Crystal & Space group & Method & Result \\
\hline
Hf₄ZnSnO₂ & P-6m2, no. 187 & SevenNet-l3i5 (machine-learned potential) & bulk modulus 126 GPa \\
Fm-3m Co2MnSn(111) on P-3m1 Ac2O3(0001) & - & r2SCAN+rVV10 & shortest distance across 1.84 Å; interface dipole 1.67 eV \\